Formula & Space group & Case & Method & Remark & Mean electronic relative permittivity & Long-wavelength refractive index (mean over directions) \\
\hline
Cs$_{2}$Sb$_{2}$STe$_{2}$Se & No. 1 & on the lattice of Rb2Sb2STe2Se & PBEsol & doubtful & 8.023 & 2.832 \\